r2SCAN+rVV10 gives amorphous silicon aluminum oxynitride (Al/(Si+Al) = 0.13, N/(N+O) = 0.18) (remark: a learned potential made the glass) a density of 2.485 g/cm³, a Young's modulus of 106.010 GPa, a mean coordination of the cations of 4.009, a mean bond length of 1.664 Å and a formation energy of -2.570 eV/atom.
r2SCAN+rVV10 predicts that amorphous Ge0.31As0.19Se0.5 (remark: a learned potential made the glass) has a density of 4.528 g/cm³, a Young's modulus of 23.718 GPa, a mean coordination of 2.793, a mean bond length of 2.425 Å and a formation energy of -0.110 eV/atom.
HSEsol predicts that ordered Ba1.5Sr0.5ScTaO6 (space group Pn-3m, #224) has a density of 7.08 g/cm³ and an energy above competing phases of 8 meV/atom.
r2SCAN gives ordered AgCuAl2.5In1.5 (space group Fmm2, #42) a density of 5.977 g/cm³, a mean distance to the nearest neighbour of 2.568 Å, a lattice constant a of 8.528 Å, a lattice constant b of 8.533 Å, a lattice constant c of 12.56 Å and a mean distance from In to its 10 nearest neighbours of 2.909 Å.
r2SCAN predicts that full-Heusler TaFe2Al (space group Fm-3m) (+0.8% biaxial strain in the (110) plane) has a density of 10.40 g/cm³, a mean distance to the nearest neighbour of 2.539 Å, a shortest distance from Ta to its first shell of neighbours of 2.540 Å, a longest distance from Ta to its first shell of neighbours of 2.560 Å and a strain normal to the (110) plane of -0.462 %.
r2SCAN+U gives NiFe2SiO6 (space group Cmme, #67) a density of 4.74 g/cm³ and an energy above competing phases of 169 meV/atom.
r2SCAN+D4 predicts that GeSiAs (space group R-3m, #166) has a density of 4.28 g/cm³ and an energy above competing phases of 64 meV/atom.
r2SCAN+U gives CuMgFeO3 (space group P21/c, #14) a density of 4.92 g/cm³ and an energy above competing phases of 27 meV/atom.
r2SCAN+U gives Mn2O3 (space group C2/c) a density of 5.06 g/cm³ and an energy above competing phases of 42 meV/atom. Experimentally, Mn2O3 (cubic, Ia-3) has a density of 4.81 g/cm³ (specific gravity).
r2SCAN gives MgAl2SnN4 (space group Pc, #7) a density of 4.39 g/cm³, an energy above competing phases of 9 meV/atom and a cohesive energy of 4.97 eV/atom.
r2SCAN predicts that Nb2Co3Al (space group Cmmm, #65) has a density of 8.223 g/cm³, a mean distance to the nearest neighbour of 2.477 Å, a lattice constant a of 4.245 Å, a lattice constant b of 13.29 Å, a lattice constant c of 2.790 Å and a mean distance from the Nb site to its 8 nearest neighbours of 2.638 Å.
r2SCAN predicts that Co3(C4O4)2(OH)2 (space group C2/m, #12) has a density of 2.21 g/cm³.